Computed values

Ag<sub>2</sub>FPd [P-6m2] by r²SCAN → bulk modulus 119 GPa
CsHf<sub>4</sub>K<sub>3</sub>Te<sub>8</sub> [R3m] by GGA-PBEsol → formation energy -0.9 eV per atom
AgHg<sub>2</sub>InSe<sub>4</sub> [I-42m], temperature: 300 by HSE (remark: k-mesh untested) → lattice thermal conductivity in its best direction at 300 K by the Boltzmann equation in HSE06 0.79 W/(m K), mean lattice thermal conductivity with one isotope of each element at 300 K by the Boltzmann equation in HSE06 0.77 W/(m K), lattice thermal conductivity along a at 300 K by the Boltzmann equation in HSE06 0.79 W/(m K), lattice thermal conductivity along b at 300 K by the Boltzmann equation in HSE06 0.79 W/(m K), lattice thermal conductivity along c at 300 K by the Boltzmann equation in HSE06 0.72 W/(m K)
bcc tantalum [Im-3m], vacancy-assisted diffusion of substitutional ruthenium on tantalum sites by r²SCAN → migration barrier (in all three dimensions) 2.04 eV, top of the highest hop in which the guest moves 2.04 eV, activation energy of diffusion 4.82 eV, vacancy formation energy 3.05 eV, solute-vacancy binding energy (positive if they attract) 0.26 eV
Br<sub>4</sub>K<sub>2</sub>Pb [Cmmm] by r2SCAN+rVV10 → calculated band gap 3.6 eV
AcCa<sub>3</sub>O<sub>12</sub>Ti<sub>4</sub> [Pm] by r2SCAN+U → resistivity times mean free path along worst axis 54.3 ×10⁻¹⁶ Ω m², spin polarisation of current 100 %
Ni2GeTe3 [P21] by r2SCAN+rVV10 → density 7.96 g/cm³, energy above competing phases 82 meV/atom, cohesive energy 3.72 eV/atom, states at Fermi level 0.51 per eV per atom
HfP<sub>5</sub>Sc<sub>4</sub> [Immm] by r²SCAN → reflectance (450 nm) 40 %, reflectance (550 nm) 41 %, reflectance (633 nm) 38 %, reflectance (650 nm) 38 %
sodium calcium sulfate [C2/c] by r2SCAN with spin–orbit coupling → valence spin splitting 0.00 meV, valence spin splitting coefficient α 0.00 eV Å, conduction spin splitting 0.00 meV, conduction spin splitting coefficient α 0.00 eV Å
Bi<sub>2</sub>O<sub>5</sub>Ti [Cmc2<sub>1</sub>] by HSE06 with spin-orbit coupling where it matters, over all directions → electron effective mass 0.67 electron masses
Sc4SnGeC [Cmcm] by r²SCAN → colour CIELAB (L*) 75, colour CIELAB (a*) 0.00, colour CIELAB (b*) 6, colour CIELAB (C*) 6
lanthanum metaphosphate [C222<sub>1</sub>], valence-band holes by HSE06 with spin–orbit coupling → Seebeck coefficient at 900 K (doping 1e+18 per cm³) 788 μV/K, Seebeck coefficient at 900 K (doping 1e+19 per cm³) 590 μV/K, Seebeck coefficient at 900 K (doping 1e+20 per cm³) 391 μV/K, Seebeck coefficient at 900 K (doping 1e+21 per cm³) 188 μV/K
C<sub>4</sub>H<sub>6</sub>CdO<sub>6</sub> [P-1] by r2SCAN+rVV10 → electron mass within layers 15 m_e, electron density of states mass 9.5 m_e, effective density of conduction states at 300 K 7.3e+20 per cm³, distance to the next conduction band 0.64 eV, hole mass 8.1 m_e, hole mass within layers 6.4 m_e
V2Au3 [I4/mmm], on the lattice of Nb2Au3 by r2SCAN-L → calculated band gap 0.0 eV
CuAu-ordered copper indium sulfide [P-4m2] by HSE06 with spin–orbit coupling → undoped Seebeck coefficient with scattering by density of states (600 K) -927 μV/K, undoped Seebeck coefficient with scattering by density of states (900 K) -608 μV/K
Cu2WO4 [P-1], holes by HSE06 with spin–orbit coupling (remark: The holes are so heavy that they may hop rather than move in bands, which the calculation assumes) → Seebeck coefficient at 300 K (doping 1e+18 per cm³) 729 μV/K, Seebeck coefficient at 300 K (doping 1e+19 per cm³) 531 μV/K, Seebeck coefficient at 300 K (doping 1e+20 per cm³) 332 μV/K, Seebeck coefficient at 300 K (doping 1e+21 per cm³) 130 μV/K
Ba<sub>3</sub>Pt<sub>2</sub>Sb<sub>3</sub> [Cmcm] by r2SCAN+rVV10 → interband ε2 (0.5 eV) 12, interband ε2 (0.75 eV) 9.5, interband ε2 (1 eV) 11, interband ε2 (1.25 eV) 15, interband ε2 (1.5 eV) 14, interband ε2 (2 eV) 15
Bi<sub>2</sub>CrNa<sub>3</sub>Se<sub>6</sub> [C2/m] by r2SCAN+rVV10 → electron effective mass 1.30 electron masses
Ba<sub>2</sub>CuO<sub>8</sub>PtY<sub>2</sub> [Pnma] by HSE → calculated least direct gap 2.79 eV, calculated band gap with spin-orbit coupling 2.69 eV
Be<sub>2</sub>(BO<sub>3</sub>)(OH)·H<sub>2</sub>O [P1], n-type conduction by r2SCAN with spin–orbit coupling → Seebeck coefficient at 300 K (doping 1e+18 per cm³) -415 μV/K, Seebeck coefficient at 300 K (doping 1e+19 per cm³) -223 μV/K, Seebeck coefficient at 300 K (doping 1e+20 per cm³) -74 μV/K
Sb<sub>2</sub>Se<sub>2</sub>Te [R3m] by r²SCAN → bulk modulus 24 GPa
Co<sub>2</sub>Fe<sub>2</sub>Y [I4/mmm] by r²SCAN → log moment slope with log volume 0.56, hydrostatic bulk modulus 129 GPa
Au<sub>2</sub>BaSn<sub>2</sub> [P2<sub>1</sub>/m] by HSE (remark: doubtful) → density of states within about 0.2 eV of the Fermi level 0.426 states/eV per atom
CuAu2Te4 [C2/m] by r²SCAN → interband ε2 (0.5 eV) 116, interband ε2 (0.75 eV) 76, interband ε2 (1 eV) 46, interband ε2 (1.25 eV) 24, interband ε2 (1.5 eV) 14, interband ε2 (2 eV) 6.4